[r2SCAN+rVV10] Br4Ge2I3La6 in C2/m: highest plasma frequency = 2.75 eV, ratio of the highest to the middle plasma frequency = 3.2
[r2SCAN+rVV10] BaSi3 in P21/m: highest plasma frequency = 4.95 eV, ratio of the highest to the middle plasma frequency = 2.5